We ran r2SCAN on tetragonal MgCo₂Ge₂ (I4/mmm, tetragonal) and found that its spectral width of the indefinite-permittivity range is 0.00 eV and its average interband ε₂ between 800 and 2500 nm is 27.
We ran r²SCAN+rVV10 on La2SeS (R-3m) and found that its spectral width of the indefinite-permittivity range is 0.00 eV and its average interband ε₂ between 800 and 2500 nm is 23.
We ran r2SCAN on orthorhombic LaPdCu₂Ga₂ (Cmmm, orthorhombic) and found that its spectral width of the indefinite-permittivity range is 0.00 eV and its average interband ε₂ between 800 and 2500 nm is 29.
When tetragonal Hf₂TiCu (P4/mmm, tetragonal) is calculated with r2SCAN, the spectral width of the indefinite-permittivity range is 0.00 eV and the average interband ε₂ between 800 and 2500 nm is 44.
When AgAuSn2 (P21/m) is calculated with r2SCAN, the spectral width of the indefinite-permittivity range is 0.00 eV and the average interband ε₂ between 800 and 2500 nm is 64.
When orthorhombic WCoNiRu (Pmmm, orthorhombic) is calculated with r2SCAN, the spectral width of the indefinite-permittivity range is 0.00 eV and the average interband ε₂ between 800 and 2500 nm is 63.
When trigonal Sc₂Mg₃Ag₄ (P3̄m1, trigonal) is calculated with r2SCAN, the spectral width of the indefinite-permittivity range is 0.00 eV and the average interband ε₂ between 800 and 2500 nm is 36.
When orthorhombic Mg₂Ag₈Al (Immm, orthorhombic) is calculated with r2SCAN, the spectral width of the indefinite-permittivity range is 0.00 eV and the average interband ε₂ between 800 and 2500 nm is 60.
We ran r2SCAN on orthorhombic La₆Mg₅Bi (Cmmm, orthorhombic) and found that its spectral width of the indefinite-permittivity range is 0.00 eV and its average interband ε₂ between 800 and 2500 nm is 36.
When orthorhombic CaPdAl₄ (Cmcm, orthorhombic) is calculated with r2SCAN, the spectral width of the indefinite-permittivity range is 0.00 eV and the average interband ε₂ between 800 and 2500 nm is 39.
We ran r2SCAN on Ni2GaGe (P21) and found that its spectral width of the indefinite-permittivity range is 0.00 eV and its average interband ε₂ between 800 and 2500 nm is 29.
We ran r2SCAN on tetragonal VNi₁₅Ge₄ (P4/mmm, tetragonal) and found that its spectral width of the indefinite-permittivity range is 0.00 eV and its average interband ε₂ between 800 and 2500 nm is 59.
We ran r2SCAN on orthorhombic ScCu₂Ga₃ (Immm, orthorhombic) and found that its spectral width of the indefinite-permittivity range is 0.00 eV and its average interband ε₂ between 800 and 2500 nm is 43.
We ran r2SCAN on monoclinic Ca₂Ag₃In₂ (C2/m, monoclinic) and found that its spectral width of the indefinite-permittivity range is 0.00 eV and its average interband ε₂ between 800 and 2500 nm is 45.
When monoclinic In₅Bi (C2/m, monoclinic) is calculated with r2SCAN, the spectral width of the indefinite-permittivity range is 0.00 eV and the average interband ε₂ between 800 and 2500 nm is 58.